First-principles data

r2SCAN run on Ag5La in P6/mmm, no. 191 finished: elastic constant C11 = 119 GPa, elastic constant C12 = 63.3 GPa, elastic constant C13 = 64.2 GPa, elastic constant C33 = 136 GPa, elastic constant C44 = 23.4 GPa
r2SCAN run on barium zincate in Pna2_1, no. 33 (remark: signs depend on the cell's orientation) finished: Pockels coefficient r33 = -8.02 pm/V, Pockels coefficient r23 = 3.47 pm/V, Pockels coefficient r13 = 3.42 pm/V, Pockels coefficient r51 = 3.22 pm/V, Pockels coefficient r42 = 2.47 pm/V
r²SCAN+D3(BJ) run on HfZrS4 in C2/c, sheet, 1 layer finished: cleavage energy E_cl = 0.3 J/m²
r2SCAN run on OsLa3 in Pnma, no. 62 finished: theoretical density = 8.03 g cm⁻³, decomposition energy ΔE_d (compound minus competing phases) = 22 meV atom⁻¹, atomization energy per atom = 5.14 eV atom⁻¹, electronic density of states at the Fermi level N(E_F) = 1.11 per eV per atom